Simulation summary

Calculations on Ca$_{2}$Ga$_{3}$Si (Cm) with r²SCAN yield an average net Bader charge per Ca atom of 1.33 e, an average net Bader charge per Ga atom of -0.54 e and an average net Bader charge per Si atom of -1.02 e.

Calculations on Y$_{3}$In$_{3}$HfSe$_{8}$ (R$\bar{3}$m) with r2SCAN+rVV10 yield an energy separation ΔE to the next valence band of 0.78 eV.

Calculations on ZrCo4Sn6 (I-42m) with r²SCAN yield a C11 of 199 GPa, a C12 of 61.3 GPa, a C13 of 82.6 GPa, a C33 of 220 GPa, a C44 of 56.6 GPa and a C66 of 31.9 GPa.

With r²SCAN, we obtain for V5Mo4Mn (P4/mmm) a magnetic moment on the manganese atom of 2.89 μB.

Calculations on Ca$_{2}$ZnBiAs (P2$_{1}$/m) with r2SCAN+rVV10 yield a hole effective mass along the b axis of 0.053 m0, a valence-band hole effective mass at an angle of 7° to a of 0.58 m0 and a m$_{h}$ at 7° to the (001) plane normal of 0.69 m0.

Calculations on a Vac$_\text{O}$ center in Sr$_{4}$O(SeO$_{3}$)Se$_{2}$ (Pm) (site 1a: 0.88 0 0.59) with DD-RSH-CAM (remark: further charges may be stable) yield a (2+/+) thermodynamic transition level above the valence band edge of 0.22 eV, a (2+/+) thermodynamic transition level below the conduction band edge of 3.97 eV, a (+/0) thermodynamic transition level above the valence band edge of 0.86 eV, a (+/0) thermodynamic transition level below the conduction band edge of 3.34 eV, a (0/4-) thermodynamic transition level above the valence band edge of 2.93 eV and a (0/4-) thermodynamic transition level below the conduction band edge of 1.26 eV.

With r2SCAN+rVV10 with HSE06 band edges, we obtain for a Li$_\text{Sr}$ center in Sr$_{2}$GaSiP (P2$_{1}$/m) (Wyckoff position 2e (0.18, 0.25, 0.4), at the chemical potential limit most favorable to the defect) a defect formation energy ΔH$_{D}$,q (q = +1, E$_{F}$ = E$_{V}$) of 2.07 eV, a defect formation energy ΔH$_{D}$,q (q = 0, E$_{F}$ = E$_{V}$) of 1.95 eV and a defect formation energy ΔH$_{D}$,q (q = -1, E$_{F}$ = E$_{V}$) of 1.96 eV.

With r2SCAN+rVV10 with HSE06 band edges, we obtain for a Sn$_\text{Sb}$ center in orthorhombic BiSbSe$_{3}$ (at the defect's most favorable μ limit) (remark: further charges may be stable) a ΔH$_{f}$ (E$_{F}$ = E$_{VBM}$ + E$_{g}$/2) of 0.39 eV.

Calculations on ZrO$_{2}$ covered by V$_{3}$Sn with r²SCAN (remark: a learned potential made the glass; this method failed a lab check: effective work function on HfO₂) yield a WF_eff of 4.11 eV.

Calculations on amorphous 76ZrO$_{2}$·17BaO·7TiO$_{2}$ with r2SCAN+rVV10 (remark: a learned potential made the glass; this method failed its lab check; its conductivities tend to be low) yield a κ$_{AF}$ at 600 K of 0.978 W/(m K).

With r2SCAN+U+rVV10, we obtain for Cs3Cu2MnCl8 (P21/m) a magnetic moment on the manganese atom of 4.40 μB.

Calculations on Tl$_{3}$YbS$_{3}$ (P2$_{1}$/m) with r2SCAN+rVV10 shifted to the HSE06 gap yield a calculated onset–gap separation (E$_{onset}$ − E$_{gap}$) of 0.08 eV, a direct absorption edge (α = 10 μm⁻¹) of 1.57 eV, a direct-transition absorption coefficient α(589 nm) of 29 per μm and a photovoltaic efficiency limit of a 0.5 μm film from direct optical transitions of 29.0 %.

Calculations on Sn$_{3}$Si$_{2}$Ge (Imm2) (biaxially strained by -1% in the (001) plane) with PBE0-1/3 yield an average volume per atom of 26.8 Å^3/atom.

Calculations on Au$_{5}$Zn$_{6}$Ga (Cmmm) with r²SCAN yield a C$_{abs}$/V of a small sphere in water (400–700 nm) of 10 μm²/μm³ and a C$_{abs}$/V of a small sphere in water (700–1350 nm) of 2.1 μm²/μm³.

With SevenNet-l3i5 (machine-learned potential), we obtain for Mn4S3Se (P3m1) a K$_{0}$ of 66 GPa.

With mBJ, we obtain for KTlO (C2/m) (-3.6% uniaxial deformation along [010]) an average electron effective mass of 0.49 m0.

With LDA, we obtain for Ti$_{2}$NbCo$_{4}$Ge$_{4}$ (Immm) (biaxially strained by -0.75% in the (010) plane) a density of states within about 0.4 eV of the Fermi energy of 0.765 states/eV per atom.

Calculations on the O 1s core level of gadolinium stannate (Gd$_{2}$Sn$_{2}$O$_{7}$) (Fd$\bar{3}$m) (reference: IrO2, in space group 136) with r²SCAN yield an E$_{B}$ measured from E$_{VBM}$ of 527.96 eV, a core-level binding energy shift of -2.04 eV, a ΔBE (initial-state contribution) of -3.56 eV and a screening correction to the initial-state core-level shift of 1.52 eV.

With HISS, we obtain for wurtzite beryllium oxide (P6$_{3}$mc) (+2% uniaxial deformation along [1$\bar{1}$00]) a calculated minimum vertical band gap of 10.67 eV. In the lab, unstrained BeO (wurtzite, P63mc) shows a band gap of 10.59 eV.

Calculations on Sc$_{7}$TaB$_{24}$O$_{48}$ (P1) with r²SCAN (remark: the magnetic order is undecided) yield a highest magnetic moment on any atom of 0.80 μB, a magnetic polarization J of 0.03 T and an E(lowest non-FM order) − E(FM) of 0.0 meV per magnetic atom.

With r2SCAN shifted to the HSE06 gap, we obtain for La$_{2}$Si$_{3}$O$_{9}$ (C2/m) a direct absorption edge (α = 1 μm⁻¹) of 6.57 eV, a calculated onset–gap separation (E$_{onset}$ − E$_{gap}$) of 0.18 eV, a direct absorption edge (α = 10 μm⁻¹) of 6.76 eV, a direct-transition absorption coefficient α(589 nm) of 0.00 per μm and a photovoltaic efficiency limit of a 0.5 μm film from direct optical transitions of 0.0 %.

Calculations on CoIr (I4$_{1}$/amd) with r²SCAN yield an elastic shear modulus of 128 GPa, an elastic modulus (E) of 332 GPa, a Poisson's coefficient ν of 0.29, a ρ of 16.5 g/cc, a bulk modulus of 262 GPa and a universal anisotropy factor A$_{U}$ of 1.1.

Calculations on ThReI (R$\bar{3}$m) with r2SCAN+rVV10 yield an average volume per atom of 31.0 Å^3/atom.

With r²SCAN, we obtain for BaLaPt$_{2}$ (P4/mmm) a plasma energy of 4.50 eV, a Fermi-surface rms average of v$_{F}$ of 6.24 ×10⁵ m/s, an interconnect figure of merit ρλ of 16.4 ×10⁻¹⁶ Ω m², a minimum plasma frequency of 3.80 eV, an ω$_{p}$,max of 4.81 eV and a figure of merit ρλ along the optimal transport axis of 14.4 ×10⁻¹⁶ Ω m².

With r²SCAN, we obtain for Sr2AlO4 (I4/mmm) a total magnetic moment per atom of 0.14 Bohr magnetons per atom.

Calculations on Im-3m Ta(100) on Pm-3m LuMg(100) with r2SCAN+rVV10 yield a W$_{sep}$ of 2.84 J m-2, a shortest film–substrate distance of 2.94 angstrom and a work function difference (Ta minus LuMg) of 0.65 eV.

With PBEsol, we obtain for Fe3Co2Zn3 (R3m) (at 3 GPa) a density of states within about 0.2 eV of the Fermi energy of 0.862 states/eV per atom, an electron spin polarization in an energy window around E$_{F}$ of -55.82 % and a maximum atom-resolved spin moment of 2.442 μB.

Calculations on NaIn$_{3}$(11$\bar{2}$) (C2/m) with r²SCAN yield a work function Φ of 3.70 eV.

Calculations on Ni$_{2}$PdPt$_{3}$ (P4/mmm) with r²SCAN yield a total magnetic moment per atom of 0.57 Bohr magnetons per atom.

Calculations on SrMn2P2 (I4/mmm) (at 300 K) with r²SCAN yield a 3rd-order/2nd-order force ratio in percent for thermal displacements with classical statistics of 20, a percent 4-phonon contribution to τ⁻¹ of heat-carrying phonons of 14 and a percent of lattice heat conduction due to interband phonon tunneling of 2.

With HSE06, we obtain for defect chalcopyrite cadmium indium telluride an enthalpy of formation of -0.51 eV atom⁻¹.

With PET-MAD-S 1.6 (machine-learned potential), we obtain for CsLiHgTe$_{2}$ (I$\bar{4}$m2) a lowest q = 0 optical phonon frequency ν$_{opt}$ (minus sign if imaginary) of 41.05 1/cm.